{"compound": "AtNpO", "space_group": "#129", "method": "DFT-HSE06", "calculated smallest direct gap [eV]": 2.81}
{"compound": "Al3Co", "space_group": "#194", "system": "+2.25% uniaxial strain along [0001], other dimensions held", "method": "MEAM (force field)", "strain energy per atom [meV per atom]": 4.229, "σ (uniaxial, tension positive) [GPa]": 4.031}
{"compound": "Mo13TaTi2", "space_group": "#123", "method": "DFT-PBEsol", "softest optical mode frequency at q = 0 (negative if unstable) [1/cm]": 135.7}
{"compound": "ferroelectric LiTaO3", "space_group": "R3c", "system": "Li on Ta's site", "method": "r2SCAN with HSE06 band edges", "zero-phonon transition energy for electron capture by the q = 0 defect [eV]": 3.17, "classical CC-diagram barrier to nonradiative electron trapping by a defect of charge 0 [eV]": 0.00}
{"compound": "Ge2Ni3", "space_group": "#62", "method": "DFT-r2SCAN", "g(E_F) [per eV per atom]": 0.56}
{"compound": "CrNi5", "space_group": "#189", "method": "DFT-r2SCAN", "distance between nearest nickel atoms [Å]": 2.45, "shortest Cr–Ni bond length [Å]": 2.49}
{"compound": "C7H10O4S2", "space_group": "#9", "method": "r2SCAN+rVV10 shifted to the HSE06 gap", "b-axis refractive index at 589 nm": 1.71, "refractive index at 589 nm for light polarized nearly perpendicular to the ab plane": 1.72, "principal refractive index at 589 nm (3° from a)": 1.74}
{"compound": "Co5Pt4", "space_group": "#139", "method": "DFT-r2SCAN", "mean atomic volume [Å³/atom]": 13}
{"compound": "AsTiV", "space_group": "#62", "method": "DFT-r2SCAN", "real part of the dielectric function at 633 nm": 0.18, "Im(ε) at 633 nm": 22}
{"compound": "N8Si6Sr", "space_group": "#44", "system": "temperature: 300", "method": "Boltzmann equation in PET-MAD, on a structure that the potential relaxed and DFT didn't", "coherence fraction κ_C/κ_L at 300 K (MLIP, BTE) [%]": 3.94, "fractional four-phonon scattering rate Γ_4/Γ_tot of heat-carrying phonons at 300 K from the Boltzmann transport equation (BTE) using an ML interatomic potential [%]": 8.8, "phonon mean free path at 50% cumulative lattice thermal conductivity at 300 K (BTE, machine-learning potential) [nm]": 14.9, "lattice thermal conductivity κ_a at 300 K (Boltzmann transport, ML potential) [W/(m K)]": 11.92, "b-axis lattice thermal conductivity at 300 K (machine-learned interatomic potential, phonon BTE) [W/(m K)]": 7.08, "κ_L,c(300 K) from MLIP + phonon BTE [W/(m K)]": 13.23}
{"compound": "Gd4O7S3Si2", "space_group": "#141", "method": "DFT-r2SCAN", "Curie–Weiss temperature [K]": -14}
{"compound": "ordered Hg0.25Cd0.75Te", "space_group": "#115", "system": "positive charge carriers (holes)", "method": "HSE06 + spin-orbit coupling", "Seebeck coefficient S at T = 900 K and doping concentration 1e+18 cm⁻³ [μV/K]": 555, "Seebeck coefficient S at T = 900 K and doping concentration 1e+19 cm⁻³ [μV/K]": 402, "Seebeck coefficient S at T = 900 K and doping concentration 1e+20 cm⁻³ [μV/K]": 212, "Seebeck coefficient S at T = 900 K and doping concentration 1e+21 cm⁻³ [μV/K]": 80}